First-principles data

At the r²SCAN+rVV10 level, Zn(HSeO3)2·2H2O (space group P21/c) shows an exfoliation energy of 27.0 meV/Å², an exfoliation energy of 45 meV/atom, an exfoliation energy without relaxing the layer of 54.9 meV/Å² and a layer ionisation energy of 7.03 eV.
At the r²SCAN+rVV10 level, Ta2VS6 (space group Cm) shows an exfoliation energy of 21.6 meV/Å².
According to r²SCAN+rVV10, AuGeTe (space group P-3m1) has an exfoliation energy of 44.4 meV/Å² and an exfoliation energy without the dispersion term of 15.47 meV/Å².
At the r²SCAN+rVV10 level, Na2ZrBr6 (space group P-31m) shows an exfoliation energy of 9.8 meV/Å², an exfoliation energy of 47 meV/atom, an exfoliation energy from a better stacking of 10.4 meV/Å² and a layer ionisation energy of 7.78 eV.
At the r²SCAN+rVV10 level, Ti3O5(OH)2 (space group C2/m) shows an exfoliation energy of 28.3 meV/Å², an exfoliation energy of 41 meV/atom, an exfoliation energy without relaxing the layer of 40.3 meV/Å² and an exfoliation energy from a better stacking of 28.8 meV/Å².
At the r²SCAN+rVV10 level, Ca4Se3Cl2 (space group R-3m) shows an exfoliation energy of 12.9 meV/Å².
At the r²SCAN+rVV10 level, VSe2 (space group P-6m2) shows an exfoliation energy of 21.5 meV/Å², an exfoliation energy of 69 meV/atom, a layer ionisation energy of 5.92 eV, a layer electron affinity of 5.28 eV and a layer net moment of 1 μB per formula unit.
According to r²SCAN+rVV10, MoTe3 (space group P21/c) has an exfoliation energy of 22.0 meV/Å², an exfoliation energy of 85 meV/atom and a layer ionisation energy of 4.90 eV.
At the r²SCAN+rVV10 level, Ba2Hg (space group I4/mmm) shows an exfoliation energy of 40.8 meV/Å², an exfoliation energy of 238 meV/atom, a layer states at Fermi level of 0.72 per eV per atom, a layer work function of 2.96 eV and a layer thickness between outermost nuclei of 3.88 Å.
According to r²SCAN+rVV10, Se (space group C2/m) has an exfoliation energy of 17.8 meV/Å², an exfoliation energy of 112 meV/atom, a layer ionisation energy of 5.30 eV and a layer electron affinity of 3.69 eV.
At the r²SCAN+rVV10 level, Zr3Te2 (space group I4/mmm) shows an exfoliation energy of 27.8 meV/Å², an exfoliation energy of 78 meV/atom, a layer states at Fermi level of 0.37 per eV per atom, a layer work function of 4.20 eV and a layer thickness between outermost nuclei of 6.06 Å.
At the r²SCAN+rVV10 level, PuBrCl (space group P3m1) shows an exfoliation energy of 14.5 meV/Å², an exfoliation energy of 62 meV/atom, a layer states at Fermi level of 0.48 per eV per atom and a layer step in vacuum level of 0.07 eV.
According to r²SCAN+rVV10, BaSrCuGa (space group R3m) has an exfoliation energy of 32.5 meV/Å², an exfoliation energy of 136 meV/atom, a layer states at Fermi level of 0.27 per eV per atom, a layer band overlap of 0.20 eV and a layer step in vacuum level of 0.03 eV.
At the r²SCAN+rVV10 level, C12H10CoN8 (space group P-1) shows an exfoliation energy of 12.1 meV/Å², an exfoliation energy of 13 meV/atom, a layer ionisation energy of 4.06 eV and a layer electron affinity of 2.74 eV.
According to r²SCAN+rVV10, AuGaI2Br2 (space group P1) has an exfoliation energy of 10.6 meV/Å², an exfoliation energy of 69 meV/atom and a layer step in vacuum level of 0.04 eV.
At the optB86b-vdW level, NdTe2Se (space group Cmcm) shows an exfoliation energy of 26.1 meV/Å².
At the r²SCAN+rVV10 level, YPSe2S2 (space group P-1) shows an exfoliation energy of 15.2 meV/Å², an exfoliation energy of 55 meV/atom, a layer ionisation energy of 6.64 eV, a layer electron affinity of 4.27 eV and a layer thickness between outermost nuclei of 5.23 Å.
According to r²SCAN+U+rVV10, CoSnBr6 (space group C2/c) has an exfoliation energy of 12.9 meV/Å², an exfoliation energy of 60 meV/atom and a layer ionisation energy of 7.24 eV.